First-principles data

orthorhombic Ga$_{2}$PbTe$_{2}$Se$_{2}$ (Cccm); r2SCAN+rVV10; ρ$_{calc}$: 6.19 g/cm3; formation energy ΔE$_{cp}$ relative to the most competing phases: 33 meV per atom; cohesive energy (E$_{coh}$): 3.33 eV atom⁻¹
scheelite SrWO4 (I41/a), holes; PBEsol on HSE06 bands + spin-orbit coupling (remark: The power factor isn't converged with the carriers' mesh of wavevectors; At their thermal speed the carriers would travel less than 0.5 nm between collisions, so transport in bands, which the calculation assumes, doesn't hold); 300 K charge-carrier drift mobility parallel to the a-axis: 2.8 cm²/Vs; drift mobility μ$_{c}$ along c at room temperature: 1.1 cm²/Vs
rhombohedral Pb$_{2}$SbF (R$\bar{3}$m); r2SCAN+rVV10; shear modulus of elasticity: 20 GPa; tensile modulus: 53 GPa
CuAu-ordered copper indium sulfide (P$\bar{4}$m2), S self-interstitial, at the chemical potential limit most favorable to the defect; r2SCAN with HSE06 band edges (remark: further charges may be stable); defect formation energy E^f for a mid-gap Fermi level: 1.78 eV